Calculated properties

Within WC, MnTiPb2O6 in P4/mmm is found to have a unit cell volume (Z = 1) of 117.2 Å³.

Within DFT-HSE06, RuTiO3 in P21/m is found to have a conventional cell volume of 114.9 Å³ and a number of formula units Z of 2.

Within vdW-DF-C09, potassium hexafluorobromate in R-3 is found to have a unit cell volume (hexagonal axes) of 341.7 Å³ and a number of formula units Z of 3.

Within r²SCAN+SOC, ZnLi3Ru2Zr6 in I4mm is found to have a cell volume V (Z = 2) of 435.9 Å³.

Y7Pd2S2 in Imm2 was studied in DFT-r2SCAN, where its unit cell volume equals 544.5 Å³ and its number of formula units Z equals 2.

wurtzite ZnO in P63mc was studied in DFT-PBEsol, where its unit cell volume (4 atoms) equals 47.43 Å³.

SnHgSrS4 in Ama2 was studied in r²SCAN+rVV10, where its cell volume V equals 722.7 Å³ and its number of formula units Z equals 4.

Within PET-OMat-S (machine-learned potential), Li4As3PSe8 in Cm is found to have a unit cell volume (32 atoms) of 717.5 Å³.

Ti3Hf2Si3 in P63/mcm was studied in DFT-r2SCAN, where its unit cell volume equals 272.2 Å³, its number of formula units Z equals 2 and its volume per atom equals 17.01 Å³.

ZrHf3C2N2 in Pmm2 was studied in MACE-MPA-0 (machine-learned potential), where its unit-cell volume equals 97.29 Å³ and its number of formula units Z equals 1.

Within DFT-r2SCAN, KHfO5As in C2/c is found to have a cell volume (32 atoms) of 459.5 Å³.

BPS3 in P213 was studied in r²SCAN+rVV10, where its cell volume V (20 atoms) equals 467.0 Å³.

CoBeSi in P4/nmm was studied in DFT-r2SCAN, where its volume of the conventional unit cell (Z = 2) equals 65.76 Å³.

Within HSE03+SOC, ZnLiBa4 in P4/mmm is found to have a unit cell volume of 286.6 Å³ and a number of formula units Z of 1.

Al4Be3LiB4 in P-43m was studied in DFT-r2SCAN, where its unit-cell volume (12 atoms) equals 125.9 Å³.

Li3Ga3B4O12 in I-43d was studied in DFT-r2SCAN, where its unit-cell volume equals 1130 Å³, its number of formula units Z equals 4 and its volume per atom equals 12.84 Å³.